First-principles data

Calculations on P42/mnm MoO2(001) on P42/mnm IrO2(110) with r2SCAN+rVV10 yield a work of separation of 1.78 J/m², a shortest distance across of 1.97 Å and a contact potential of -1.04 eV.